First-principles data

| formula | symmetry | functional | ρλ figure of merit along the worst transport axis [×10⁻¹⁶ Ω m²] |
|---|---|---|---|
| Ag1 Cu2 | I4/mmm | r²SCAN | 9.01 |